We ran r2SCAN meta-GGA on CaPtGa3 (Cmcm) and found that its E$_{f}$ is -0.8 eV/atom. When Ta4VRu3 (Pmmm) is calculated with r2SCAN meta-GGA, the imaginary part of the interband dielectric function at 3 eV is 22 and the imaginary part of the interband dielectric function at 5 eV is 15. We ran r²SCAN with spin–orbit coupling on Tl$_{2}$PbHgBr$_{4}$ (C2/m, monoclinic) and found that its r2SCAN+SOC band gap is 1.86 eV. We ran r2SCAN meta-GGA on Cs$_{2}$OsO$_{2}$F$_{4}$ (C2/m, monoclinic) and found that its mass per unit volume is 5.531 g/cm3, its average distance from each atom to its closest neighbor is 2.157 angstrom, its a-axis length is 10.67 angstrom, its lattice constant b is 6.364 angstrom, its unit-cell parameter c is 4.986 angstrom and its β (conventional cell) is 90.44 deg.